DFT results

Calculations on tetragonal LiAl5S8 (space group P-4) with DFT (LDA) yield a TD-DFT reflectivity R at λ = 58.4 nm of 7.6 %, a TD-DFT reflectivity R at λ = 30.4 nm of 0.20 %, a TD-DFT optical penetration depth δp at λ = 58.4 nm of 25.1 nm and a TD-DFT optical penetration depth δp at λ = 30.4 nm of 395.8 nm. With DFT (LDA), we obtain for hexagonal WRe2C2 (space group P6_3/mmc) a TD-DFT reflectivity R at λ = 58.4 nm of 41.4 %, a TD-DFT reflectivity R at λ = 30.4 nm of 0.55 %, a TD-DFT optical penetration depth δp at λ = 58.4 nm of 4.5 nm and a TD-DFT optical penetration depth δp at λ = 30.4 nm of 24.3 nm.